Calculated properties

According to r2SCAN with HSE06 band edges, N on O's site in NaW2O5(AsO4) (space group P212121) (site 4a at 0.1 0.75 0.2) (remark: further charges may be stable) has a (3+/−) transition level above the valence band of 1.74 eV and a (3+/−) transition level below the conduction band of 1.48 eV.

At the HSE06 level, interstitial hydrogen in magnesium silicon phosphide (space group No. 33) shows a (+/−) transition level above the valence band of 1.61 eV and a (+/−) transition level below the conduction band of 0.94 eV.

According to r2SCAN, a chlorine dopant on an oxygen site in amorphous La₂Si₂O₇ (⟨…⟩ over sites) (remark: the same calculation in HSE06 failed its lab check; a learned potential made the glass) has a (+/0) donor level above the valence band of 4.15 eV, a (0/−) acceptor level above the valence band of 3.35 eV and a (+/−) transition level above the valence band of 3.75 eV.

According to DD-RSH-CAM, Se vacancy in AgInSeS (space group I212121) (remark: further charges may be stable) has a (2+/0) transition level above the valence band of 0.63 eV, a (2+/0) transition level below the conduction band of 1.01 eV, a (0/−) acceptor level above the valence band of 1.62 eV and a (0/−) acceptor level below the conduction band of 0.03 eV.

According to HSE06, the lithium vacancy in lithium orthogermanate (space group No. 63) (at (x, y, z) = (0.15, 0.27, 0.25), Wyckoff 8g) (remark: further charges may be stable) has a (0/−) acceptor level above the valence band of 0.73 eV and a (0/−) acceptor level below the conduction band of 5.47 eV.

At the r2SCAN with HSE06 band edges level, a cobalt dopant on a zinc site in zinc gallium selenide (space group No. 111) (remark: further charges may be stable) shows a (+/0) donor level above the valence band of 0.28 eV, a (+/0) donor level below the conduction band of 1.89 eV, a (0/−) acceptor level above the valence band of 2.01 eV and a (0/−) acceptor level below the conduction band of 0.16 eV.

At the r2SCAN+rVV10 with HSE06 band edges level, antisite calcium on the tin sublattice in As6 Ca5 Sn2 (space group No. 55) (remark: further charges may be stable) shows a (0/−) acceptor level above the valence band of 0.27 eV, a (0/−) acceptor level below the conduction band of 0.53 eV, a (−/2−) double acceptor level above the valence band of 0.29 eV and a (−/2−) double acceptor level below the conduction band of 0.51 eV.

At the HSE06 level, the sulfur vacancy in Ag2 Cd1 S2 Se2 Sn1 (space group No. 42) (remark: further charges may be stable) shows a (2+/0) transition level above the valence band of 0.20 eV and a (2+/0) transition level below the conduction band of 0.70 eV.

According to r2SCAN with HSE06 band edges, antisite niobium on the palladium sublattice in Nb2 Pd3 Se8 (space group No. 55) (at (x, y, z) = (0.14, 0.28, 0), Wyckoff 4g) has a (2+/+) double donor level above the valence band of 0.08 eV, a (2+/+) double donor level below the conduction band of 0.93 eV, a (+/0) donor level above the valence band of 0.91 eV and a (+/0) donor level below the conduction band of 0.10 eV.

At the DD-RSH-CAM level, Ni on Mg's site in AgMgVO4 (space group Pnma) (remark: further charges may be stable) shows a (+/0) donor level above the valence band of 0.22 eV and a (+/0) donor level below the conduction band of 5.02 eV.

At the r2SCAN with HSE06 band edges level, the oxygen vacancy in tin(II) oxysulfate (space group No. 114) (8e site (0.16, 0.72, 0.01)) (remark: further charges may be stable; From another starting structure this defect rearranged the whole cell, so a lower form exists, its energies are upper limits, and its levels may be wrong) shows a (2+/0) transition level above the valence band of 0.75 eV and a (2+/0) transition level below the conduction band of 3.85 eV.

According to r2SCAN with HSE06 band edges, a phosphorus self-interstitial in Na3As-type lithium phosphide (remark: further charges may be stable) has a (3+/+) transition level above the valence band of 0.41 eV, a (3+/+) transition level below the conduction band of 0.89 eV, a (+/0) donor level above the valence band of 0.60 eV, a (+/0) donor level below the conduction band of 0.70 eV, a (0/−) acceptor level above the valence band of 0.65 eV and a (0/−) acceptor level below the conduction band of 0.65 eV.

At the r2SCAN with HSE06 band edges level, a lanthanum dopant on a barium site in barium calcium carbonate (space group No. 11) shows a (+/−) transition level above the valence band of 4.71 eV, a (+/−) transition level below the conduction band of 2.01 eV, a (−/2−) double acceptor level above the valence band of 5.98 eV, a (−/2−) double acceptor level below the conduction band of 0.74 eV and a (2−/3−) triple acceptor level above the valence band of 6.32 eV.

At the r2SCAN level, a pair made of a lanthanum dopant on a zirconium site and a titanium dopant on a hafnium site in HZO (space group No. 7) (alloy in an ordered configuration) (remark: the host may rearrange around La_Zr–Ti_Hf(+1)) shows a (+/0) donor level above the valence band of -0.03 eV.

According to HSE06, interstitial H in BaAl2(P2O7)2 (space group P-1) has a (+/−) transition level above the valence band of 4.32 eV and a (+/−) transition level below the conduction band of 3.16 eV.

At the r2SCAN with HSE06 band edges level, a fluorine dopant on an oxygen site in strontium lanthanum gallate (space group No. 107) (crystallographic site 2a located at 0, 0, 0.81) (remark: further charges may be stable) shows a (+/0) donor level above the valence band of 4.77 eV and a (+/0) donor level below the conduction band of 0.01 eV.

According to r2SCAN with HSE06 band edges, the oxygen vacancy in Co1 Nb1 O4 (space group No. 12) (4i site at (0.26, 0, 0.64)) (remark: further charges may be stable) has a (+/0) donor level above the valence band of 2.29 eV and a (+/0) donor level below the conduction band of 1.07 eV.

According to DD-RSH-CAM, a fluorine dopant on a selenium site in Cd1 Cu2 Se2 Si1 Te2 (space group No. 42) has a (+/0) donor level above the valence band of 1.44 eV and a (+/0) donor level below the conduction band of 0.01 eV.

According to HSE06, a lead dopant on a bismuth site in Bi1 S3 Sc1 (space group No. 11) (remark: further charges may be stable) has a (2+/+) double donor level above the valence band of 0.10 eV, a (2+/+) double donor level below the conduction band of 1.71 eV, a (+/−) transition level above the valence band of 0.19 eV and a (+/−) transition level below the conduction band of 1.62 eV.

At the r2SCAN with HSE06 band edges level, a chlorine dopant on an oxygen site in zinc silicate phase III (8d site (0.16, 0.55, 0.8)) shows a (+/0) donor level above the valence band of 4.58 eV and a (+/0) donor level below the conduction band of 0.12 eV.

At the HSE06 level, the oxygen vacancy in tetragonal zircon bismuth vanadate (remark: further charges may be stable) shows a (2+/+) double donor level above the valence band of 2.51 eV, a (2+/+) double donor level below the conduction band of 1.24 eV, a (+/0) donor level above the valence band of 3.48 eV and a (+/0) donor level below the conduction band of 0.27 eV.

According to r2SCAN with HSE06 band edges, the sulfur vacancy in As1 Ga1 S1 Zn1 (space group No. 160) (remark: further charges may be stable) has a (2+/0) transition level above the valence band of 0.42 eV, a (2+/0) transition level below the conduction band of 1.50 eV, a (0/2−) transition level above the valence band of 1.53 eV and a (0/2−) transition level below the conduction band of 0.39 eV.

According to DD-RSH-CAM, a vanadium dopant on a molybdenum site in tetragonal barium molybdate (remark: further charges may be stable) has a (2+/+) double donor level above the valence band of 2.19 eV, a (2+/+) double donor level below the conduction band of 5.25 eV, a (+/−) transition level above the valence band of 3.10 eV and a (+/−) transition level below the conduction band of 4.35 eV.

At the HSE06 level, S vacancy in CuSbS3 (space group R-3) (remark: further charges may be stable) shows a (2+/+) double donor level above the valence band of 0.60 eV, a (2+/+) double donor level below the conduction band of 0.27 eV, a (+/0) donor level above the valence band of 0.64 eV and a (+/0) donor level below the conduction band of 0.23 eV.

At the r2SCAN with HSE06 band edges level, a nitrogen dopant on an oxygen site in LiCl·H₂O (space group No. 63) (remark: further charges may be stable) shows a (3+/+) transition level above the valence band of 0.22 eV, a (3+/+) transition level below the conduction band of 6.72 eV, a (+/0) donor level above the valence band of 2.20 eV, a (+/0) donor level below the conduction band of 4.74 eV, a (0/−) acceptor level above the valence band of 3.33 eV and a (0/−) acceptor level below the conduction band of 3.61 eV.

According to HSE06, interstitial hydrogen in Cs1 S4 Si1 Sm1 (space group No. 19) (remark: 4f levels left out) has a (+/−) transition level above the valence band of 2.51 eV and a (+/−) transition level below the conduction band of 1.31 eV.

At the HSE06 level, a germanium dopant on a lanthanum site in amorphous La₂O₃ (⟨…⟩ over sites) (remark: this method failed its lab check; a learned potential made the glass) shows a (+/0) donor level above the valence band of 4.04 eV, a (+/0) donor level below the conduction band of 0.71 eV, a (0/−) acceptor level above the valence band of 2.06 eV, a (0/−) acceptor level below the conduction band of 2.69 eV, a (+/−) transition level above the valence band of 3.05 eV and a (+/−) transition level below the conduction band of 1.70 eV.

According to r2SCAN with HSE06 band edges, a zirconium self-interstitial in Mg1 N2 Zr1 (space group No. 141) (remark: further charges may be stable) has a (4+/3+) transition level above the valence band of 1.57 eV, a (4+/3+) transition level below the conduction band of 0.02 eV, a (3+/2+) triple donor level above the valence band of 1.58 eV, a (3+/2+) triple donor level below the conduction band of 0.01 eV, a (2+/+) double donor level above the valence band of 1.59 eV and a (2+/+) double donor level below the conduction band of 0.01 eV.

At the HSE06 level, a silicon dopant on a gallium site in monoclinic gallium(III) selenide (crystallographic site 4a located at 0, 0.09, 0) shows a (+/−) transition level above the valence band of 1.87 eV and a (+/−) transition level below the conduction band of 0.24 eV.

At the r2SCAN with HSE06 band edges level, Cl on O's site in SnTa2O6 (space group C2/c) (site 8f at 0.07 0.08 0.59) shows a (+/0) donor level above the valence band of 2.56 eV and a (+/0) donor level below the conduction band of 0.47 eV.

At the HSE06 level, a chlorine dopant on an oxygen site in columbite-type magnesium metavanadate (space group No. 60) (8d site (0.1, 0.4, 0.05)) (remark: further charges may be stable) shows a (+/0) donor level above the valence band of 2.37 eV and a (+/0) donor level below the conduction band of 1.20 eV.

At the r2SCAN+rVV10 with HSE06 band edges level, a chlorine self-interstitial in beta-thorium tetrachloride shows a (+/−) transition level above the valence band of 1.09 eV and a (+/−) transition level below the conduction band of 4.22 eV.